Crystal, Space group, Theory, Result
orthorhombic LaSb₂ (lanthanum diantimonide), "Cmcm, no. 63", GGA-PBEsol, unit cell volume (Z = 4) 340.5 Å³
Mo, Fm-3m, GGA-PBEsol, conventional cell volume 62.27 Å³; number of atoms in the cell 4; volume per atom 15.57 Å³
B1 lead(II) selenide, -, r2SCAN+rVV10, volume of the unit cell 231.4 Å³; number of formula units Z 4
hexagonal Na₂PbSnO₄, "P6̄m2, no. 187", GGA-PBE, unit cell volume 132.6 Å³; number of formula units Z 1
Ti5Co, P4/mmm, r²SCAN, unit-cell volume 95.36 Å³; number of atoms in the cell 6
monoclinic Ge₂Si₃, "Cm, no. 8", Tersoff (force field), volume of the unit cell 420.4 Å³; number of formula units Z 4
rhombohedral La₂ScMoO₆, "R3̄, no. 148", r²SCAN, "cell volume (hexagonal axes, 30 atoms) 397.5 Å³; volume per atom 13.25 Å³"
rhombohedral MgP₂N₄, "R3̄, no. 148", r²SCAN, volume of the conventional unit cell (hexagonal axes) 1353 Å³; number of formula units Z 18
rhombohedral TlDySe₂, "R3̄m, no. 166", r2SCANh, "unit-cell volume (hexagonal axes, 12 atoms) 347.4 Å³; volume per atom 28.95 Å³"
NiV(BO3)2, P-1, r2SCAN+U, cell volume (Z = 1) 87.70 Å³
orthorhombic CePt, "Cmcm, no. 63", PET-OMat-S (machine-learned potential), unit cell volume (Z = 4) 188.8 Å³
GaAl3P2Bi2, R3m, DFT-LDA, unit cell volume (hexagonal axes) 608.6 Å³; number of atoms in the cell 24; volume per atom 25.36 Å³
monoclinic NaCdSbS₃, "C2/c, no. 15", SevenNet-l3i5 (machine-learned potential), volume of the conventional unit cell (48 atoms) 1166 Å³
orthorhombic BaGa₂Ge₂, "Cmcm, no. 63", r²SCAN, unit cell volume 483.4 Å³; number of atoms in the cell 20; volume per atom 24.17 Å³
monoclinic Sb₄SSe₅, "C2/m, no. 12", GGA-PBEsol, unit-cell volume (20 atoms) 546.7 Å³; volume per atom 27.34 Å³
tetragonal LaCo₂BC, "I4mm, no. 107", SevenNet-l3i5 (machine-learned potential), unit-cell volume 129.5 Å³; number of formula units Z 2